DFT results

Cu2Ni2La [I4/mmm, no. 139] was studied in r²SCAN, where its magnitude of e²qQ/h at the Ni site equals 13.6 MHz, its Ni NQR frequency ν_NQR (highest line) equals 6.80 MHz, its main component Vzz of the EFG tensor at Cu equals 0.81 ×10²¹ V/m², its electric field gradient asymmetry η at the copper nucleus equals 0.00, its magnitude of e²qQ/h at the Cu site equals 4.29 MHz and its Cu NQR frequency ν_NQR (highest line) equals 2.15 MHz.
scheelite-type Mo2BiLiO8 [I-4, no. 82] was studied in r²SCAN, where its magnitude of e²qQ/h at the Bi site equals 19.9 MHz and its Bi NQR frequency ν_NQR (highest line) equals 3.31 MHz.
MgSc2MoO6 [P1] was studied in r2SCAN+U, where its magnitude of e²qQ/h at the Mo site equals 5.65 MHz and its Mo NQR frequency ν_NQR (highest line) equals 1.64 MHz.
Within r²SCAN, Pt7MgCa2P3 [I-4m2, no. 119] is found to have a magnitude of e²qQ/h at the Mg site of 0.475 MHz and a Mg NQR frequency ν_NQR (highest line) of 0.142 MHz.
FrAgThTe3 [Cmcm] was studied in r2SCAN+rVV10, where its magnitude of e²qQ/h at the Th site equals 616 MHz and its Th NQR frequency ν_NQR (highest line) equals 184 MHz.
Within r2SCAN+rVV10, CuAlI2Br2 [C2] is found to have a magnitude of e²qQ/h at the Al site of 0.897 MHz, an Al NQR frequency ν_NQR (highest line) of 0.246 MHz, a main component Vzz of the EFG tensor at I of 40.2 ×10²¹ V/m², an electric field gradient asymmetry η at the iodine nucleus of 0.78, a magnitude of e²qQ/h at the I site of 668 MHz and an I NQR frequency ν_NQR (highest line) of 183 MHz.
Al8ZnNi6 [R-3, no. 148] was studied in r²SCAN, where its magnitude of e²qQ/h at the Zn site equals 25.1 MHz and its Zn NQR frequency ν_NQR (highest line) equals 7.52 MHz.
NaZnGaF6 [P-31c] was studied in r²SCAN, where its magnitude of e²qQ/h at the Zn site equals 6.46 MHz, its Zn NQR frequency ν_NQR (highest line) equals 1.94 MHz, its main component Vzz of the EFG tensor at Ga equals 1.35 ×10²¹ V/m², its electric field gradient asymmetry η at the gallium nucleus equals 0.00, its magnitude of e²qQ/h at the Ga site equals 5.60 MHz and its Ga NQR frequency ν_NQR (highest line) equals 2.80 MHz.